Computed values

With r2SCAN, harmonic, at constant volume, we obtain for Ti2Ge2N [P63/mmc] a lattice specific heat at 298 K in the harmonic approximation (r2SCAN) of 106.0 J/(mol K).